Sc2O2ICl [P4mm]
functional: r2SCAN+D4
smallest separation ΔE_min to the next band for near-edge hole states: 1.67 eV
hole effective mass in the lightest direction: 0.39 m0
splitting between the top two valence bands at the VBM: 1.81 eV
hole effective mass averaged in the layer plane: 0.39 m0